Calculated properties

Calculations on D024 HfPd3 [P63/mmc] with LAK yield a volume of the conventional unit cell (Z = 4) of 266.4 Å³ and a volume per atom of 16.65 Å³.

With r2SCAN+rVV10, we obtain for Nb$_2$TaMnS$_6$ [#63] a volume of the conventional unit cell (40 atoms) of 723.2 Å³ and a volume per atom of 18.08 Å³.